{"compound": "La2Cr2O3S2", "space_group": "I4/mmm, #139", "method": "r2SCAN", "remark": "not the ground state", "volume of the unit cell [Å³]": 297.7, "number of atoms in the cell": 18}